r²SCAN predicts that tetragonal Ca$_{2}$ScAg$_{3}$ (P4/mmm) has a V/N of 23.1 Å3/atom.